* orthorhombic GaAlI4 (Pnna): r2SCAN meta-GGA unit cell volume 1008 Å³, number of formula units Z 4
* CoNiZnGa (I-4m2): HSE06 hybrid DFT unit cell volume 93.06 Å³, number of formula units Z 2
* rhombohedral Lu6WO12 (R-3): GGA-PBEsol unit cell volume (hexagonal axes, Z = 3) 719.3 Å³, volume per atom 12.62 Å³
* cubic BaSrTi2O6 (Fm-3m): rVV10 unit cell volume 509.2 Å³, number of atoms in the cell 40, volume per atom 12.73 Å³
* CdZnSi (P-6m2): optB88-vdW unit cell volume 178.4 Å³, number of atoms in the cell 9, volume per atom 19.82 Å³
* Nd2O2Se (P-3m1): optB86b-vdW unit cell volume (5 atoms) 97.00 Å³
* trigonal BaIrSnO6 (P312): HSE06 hybrid DFT (remark: not the ground state) unit cell volume (Z = 1) 141.5 Å³
* tetragonal Cs2SnBr5Cl (I4mm): r2SCAN meta-GGA unit cell volume (Z = 2) 648.6 Å³
* tetragonal SiCO4 (P4/nbm): GGA-PBE unit cell volume (Z = 2) 83.24 Å³
* β-In2Se3: optB88-vdW unit cell volume (hexagonal axes) 400.9 Å³, number of atoms in the cell 15
* MgCd2ZnO4 (P3m1): DFT-LDA unit cell volume 107.4 Å³, number of atoms in the cell 8
* trigonal In2Al4P5As (P3m1): GGA-PBEsol unit cell volume (12 atoms) 268.9 Å³
* tetragonal Zr7TiCo2Ag6 (I4mm): GGA-PBEsol unit cell volume 570.0 Å³, number of formula units Z 2
* TiTa3C (P21/m): r2SCAN meta-GGA unit cell volume 1217 Å³, number of atoms in the cell 80, volume per atom 15.21 Å³
* Ge-I: rev-vdW-DF2 unit cell volume (8 atoms) 187.6 Å³
* orthorhombic KFeO2 (Pbca): r2SCANh unit cell volume (Z = 16) 988.8 Å³
* orthorhombic Ac5Am (Cmmm): r2SCAN meta-GGA unit cell volume 534.8 Å³, number of formula units Z 2, volume per atom 44.57 Å³
* Pb2Bi2Te5 (P-3m1): DFT-LDA unit cell volume (Z = 1) 298.3 Å³
* rhombohedral RbLa3Te4 (R-3m): r2SCAN meta-GGA unit cell volume (hexagonal axes) 902.2 Å³, number of atoms in the cell 24, volume per atom 37.59 Å³
* trigonal Ba3SrTa2O9 (P-3m1): DFT-LDA unit cell volume 222.2 Å³, number of formula units Z 1
* monoclinic Ba2Sr3Au2 (C2/m): r2SCAN meta-GGA unit cell volume 595.0 Å³, number of atoms in the cell 14, volume per atom 42.50 Å³
* rhombohedral Ga5P2Sb3 (R3m): PET-MAD-S 1.6 (machine-learned potential) unit cell volume (hexagonal axes, 30 atoms) 760.2 Å³
* fcc Ar: rVV10 unit cell volume 134.7 Å³, number of atoms in the cell 4
* BaSrZrNbO6 (F-43m): r2SCAN+rVV10 unit cell volume 556.0 Å³, number of atoms in the cell 40
* hexagonal Ti2GaN (P6_3/mmc): PET-OMAD-S (machine-learned potential) unit cell volume 101.2 Å³, number of atoms in the cell 8
* monoclinic Pt7Ag4 (C2/m): GGA-PBEsol unit cell volume 340.4 Å³, number of formula units Z 2
* cubic IrIn4 (Im-3m): DFT-LDA unit cell volume (Z = 2) 233.5 Å³, volume per atom 23.35 Å³
* trigonal HfPd2O6 (P-31m): SevenNet-0 (machine-learned potential) unit cell volume (9 atoms) 105.4 Å³, volume per atom 11.72 Å³
* tetragonal TiZn2Sn (P4/mmm): r2SCAN meta-GGA unit cell volume 66.20 Å³, number of atoms in the cell 4
* tetragonal TaRh (P4/mmm): PET-OMat-S (machine-learned potential) unit cell volume (Z = 1) 31.86 Å³
* SiC (P3m1): PET-MAD-S 1.6 (machine-learned potential) unit cell volume 103.5 Å³, number of atoms in the cell 10
* cubic SrCaAgSn (F-43m): r2SCAN meta-GGA unit cell volume 462.7 Å³, number of formula units Z 4